First-principles data

OFR2 gives PbGe₅ (Imm2, No. 44) a formation energy from the elements of 0.11 eV atom⁻¹.